Calculated properties

## Pb2ZrTaO6 (P4/mmm)
r2SCAN meta-GGA results
unit cell volume (10 atoms): 139.2 Å³

## lead bismuth tin oxide (PbBi₂SnO₆) (R3)
r²SCAN+rVV10 results
volume of the conventional unit cell (hexagonal axes): 459.7 Å³
number of atoms in the cell: 30
volume per atom: 15.32 Å³

## zirconium cobalt nickel germanide (ZrCo₂NiGe₄) (Pm)
GGA-PBEsol results
volume of the conventional unit cell: 115.8 Å³
number of formula units Z: 1

## Rb6CdBr8F32 (P422)
r²SCAN+rVV10 results
volume of the conventional unit cell (47 atoms): 857.8 Å³
volume per atom: 18.25 Å³

## Mn-Zn-Cd-In compound MnZnCd₂In₃ (C2/m)
GGA-PBEsol results
unit cell volume: 296.2 Å³
number of atoms in the cell: 14

## Ca-Li-Sc-In compound CaLiScIn (F-43m)
optB88-vdW results
volume of the unit cell: 391.7 Å³
number of formula units Z: 4
volume per atom: 24.48 Å³

## Ti3NbAl4 (Pm)
HSE06 hybrid DFT results
unit-cell volume: 128.7 Å³
number of formula units Z: 1

## barium strontium hafnium oxide (BaSr₂Hf₃O₉) (P-3m1)
r2SCAN meta-GGA results
conventional cell volume: 210.6 Å³
number of formula units Z: 1

## AlGaScFeN₄ (Cm)
r2SCAN meta-GGA results
unit-cell volume (64 atoms): 718.7 Å³

## Cs2SnClBr5 (I4mm)
PET-OMat-S (machine-learned potential) results
conventional cell volume (Z = 2): 703.8 Å³
volume per atom: 39.10 Å³

## wolframite InTaO4 (P2/c)
r2SCAN meta-GGA results
unit cell volume: 145.1 Å³
number of atoms in the cell: 12

## Y4In3Cu (Im-3m)
DFT-LDA results
cell volume V (16 atoms): 376.8 Å³